Computed values

Formula	Space group	Case	Functional	Result
VWCr14	Cmmm	-	DFT (r2SCAN)	principal EFG component Vzz at the V site -1.23 ×10²¹ V/m²; electric field gradient asymmetry η at the vanadium nucleus 0.67; magnitude of CQ(V) 1.55 MHz; frequency of the uppermost V NQR line 0.316 MHz; principal EFG component Vzz at the W site -5.71 ×10²¹ V/m²; electric field gradient asymmetry η at the tungsten nucleus 0.32
tetragonal potassium barium chromium fluoride (KBa2Cr2F11)	I4/mmm	-	r2SCAN+U	electron density-of-states effective mass 4.1 m0; CB effective density of states at 300 K 2.1e+20 per cm³; energy of the next same-spin conduction band above the lowest conduction band 0.20 eV; effective mass (holes) 34 m0; m*_DOS,h 18 m0; valence band effective density of states Nv at 300 K 2e+21 per cm³
CSe2	Pa-3	at 0.5 GPa	G0W0+BSE	binding energy of the lowest zero-momentum exciton 2.053 eV; E_opt (first bright exciton) 2.872 eV; 589 nm refractive index with excitonic contributions included 1.987
orthorhombic Zr-Rh-Ga compound Zr2Rh2Ga	Immm	-	DFT (r2SCAN)	ħω_p (intraband, unscreened) 4.35 eV; minimum unscreened plasma energy over polarizations 3.23 eV; lowest volume plasmon energy Ep 13.92 eV; localized surface plasmon resonance quality factor −ε1/ε2 at 633 nm 0.06; fraction of incident sunlight absorbed by an opaque specimen 43 %; visible transmittance T_vis at a film thickness of 10 nm 29 %
cubic aluminum titanium nitride (AlTi3N4)	Pm-3m	-	DFT (r2SCAN)	ρ(300 K) 22.0 μΩ cm
orthorhombic Cs2SiP2	Ibam	holes	HSE06 + spin-orbit coupling	largest ratio of power factor to scattering time at 300 K 4.8 ×10¹⁰ W/(m K² s); largest ratio of power factor to scattering time at 600 K 14 ×10¹⁰ W/(m K² s); largest ratio of power factor to scattering time at 900 K 21 ×10¹⁰ W/(m K² s)
Mn2RhSe4	Cm	at 600 K	DFT (r2SCAN)	median mean free path of heat-carrying phonons 5.5 nm; v_median of heat-carrying phonons 1.9 km s⁻¹; median relaxation time τ of the heat carriers 2.7 ps
monoclinic titanium vanadium copper carbide (Ti12V24CuC30)	C2/m	ISPIN = 1	DFT (r2SCAN)	crystallographic density Dx 5.45 g/cm³; cohesive energy per atom 6.70 eV per atom; electronic density of states at the Fermi level N(EF) 0.251 per eV per atom
monoclinic In2Sb2S3Te3	Pm	-	r2SCAN+D3(BJ)	mean density of states in a window of roughly ±0.2 eV centred on EF 0.196 states/eV per atom
NaCu2Te2	P-3m1	-	DFT-LDA	shear modulus G 13 GPa; Young modulus 35 GPa
monoclinic Na2SiSe4	C2/m	-	r2SCAN+rVV10 shifted to the HSE06 gap	refractive index at 589 nm at 7° to the c axis 2.32; refractive index for 589 nm light polarised parallel to the b-axis 2.46; n (λ = 589 nm, E nearly ⊥ bc) 3.27
trigonal Cr2K2HAsO10	P32	-	DFT (r2SCAN)	K 3p orbital occupancy per atom 6.0; barycentre of the filled part of the K 3p band referenced to the valence band edge Ev -10.35 eV; Cr 3d orbital occupancy per atom 3.9; barycentre of the filled part of the Cr 3d band referenced to the valence band edge Ev -3.30 eV; H 1s orbital occupancy per atom 0.3; barycentre of the filled part of the H 1s band referenced to the valence band edge Ev -7.01 eV